| Compound | Symmetry | Case | Method | Result |
|---|---|---|---|---|
| orthorhombic Ge<sub>2</sub>N<sub>3</sub>Rb | Cmc2<sub>1</sub>, no. 36 | - | DFT-r2SCAN | d<sub>NN</sub>(Ge–N) 1.77 angstrom; d<sub>NN</sub>(Rb–N) 2.81 angstrom |
| TiAuIn | F-43m | - | GW (G₀W₀@r2SCAN) | VBM quasiparticle weight Z 0.68; CBM quasiparticle weight Z 0.69; theoretical band gap with SOC 0.38 eV |
| tetragonal FeTi<sub>5</sub>Zn<sub>4</sub> | P4/mmm, no. 123 | on the lattice of Zr5FeZn4 | PBEsol+DMFT | long-time d-shell moment in the paramagnet (maximum over sites) 0.873 μ_B; largest equal-time local magnetic moment of any d shell 1.953 μ_B; mass enhancement factor 1.616 |
| PdAu2Zn3 | P4/mmm | - | DFT-r2SCAN | optical absorption per unit volume of a small spherical particle in water between 400 and 700 nm 27 μm²/μm³; optical absorption per unit volume of a small spherical particle in water between 700 and 1350 nm 0.86 μm²/μm³ |
| monoclinic Bi<sub>2</sub>O<sub>2</sub>Sr<sub>2</sub>Te<sub>3</sub> | C2/m, no. 12 | at 600 K | r2SCAN+rVV10 | frequency at 50% cumulative lattice thermal conductivity 35 cm-1; frequency at 90% cumulative lattice thermal conductivity 126 cm-1 |
| monoclinic Be<sub>2</sub>Se<sub>3</sub>Zn | Cc, no. 9 | neutral v<sub>Zn</sub> defect, Zn-rich | DFT-r2SCAN | formation energy before geometry optimization 3.90 eV |
| Sc2HfRh3 | P4/mmm | - | DFT-r2SCAN | 3d orbital population per Sc atom (occupied states) 1.8; occupied Sc 3d band center relative to the Fermi level -2.85 eV; 5d orbital population per Hf atom (occupied states) 2.9; occupied Hf 5d band center relative to the Fermi level -3.49 eV; 4d orbital population per Rh atom (occupied states) 8.4; occupied Rh 4d band center relative to the Fermi level -3.24 eV |
| monoclinic Ni<sub>2</sub>Pt<sub>6</sub>Ta | C2/m, no. 12 | - | DFT-r2SCAN | shear modulus of elasticity 91.9 GPa; Young's modulus (Y) 246 GPa; Poisson's ratio (μ) 0.34; density ρ 18.8 g/cm^3; incompressibility K 257 GPa; universal anisotropy index A^U 0.58 |
| orthorhombic CoNiPt<sub>2</sub> | Cmmm, no. 65 | - | DFT-r2SCAN | E<sub>f</sub> -0.1 eV per atom |
| Mg2PdCu2 | R-3m | - | DFT-r2SCAN | zz component of the Mg electric-field-gradient tensor in its principal axis system 0.97 ×10²¹ V/m²; Mg quadrupolar asymmetry parameter η<sub>Q</sub> 0.00; absolute value of eQV_zz/h at the magnesium nucleus 4.68 MHz; Mg NQR frequency ν<sub>NQR</sub> (highest line) 1.40 MHz; zz component of the Pd electric-field-gradient tensor in its principal axis system -9.94 ×10²¹ V/m²; Pd quadrupolar asymmetry parameter η<sub>Q</sub> 0.00 |
| tetragonal AgAs<sub>4</sub>Pt<sub>3</sub>Sr<sub>2</sub> | P-4m2, no. 115 | - | DFT-r2SCAN | cell volume per atom 20 Å³ per atom |
| cubic Ba<sub>2</sub>O<sub>6</sub>ReSm | Fm-3m, no. 225 | - | DFT-r2SCAN | optical absorption per unit volume of a small spherical particle in water between 400 and 700 nm 0.33 μm²/μm³; optical absorption per unit volume of a small spherical particle in water between 700 and 1350 nm 11 μm²/μm³ |